Calculated properties

| Compound | Symmetry | Functional | Result |
|---|---|---|---|
| Nb₂CuLiS₄ | R3̄m, rhombohedral | r2SCAN | unit-cell volume (hexagonal axes) 376.8 Å³; number of atoms in the cell 24 |
| Zn₂Ca₂PS₂Cl | Imm2, orthorhombic | PBEsol | volume of the unit cell (16 atoms) 332.7 Å³ |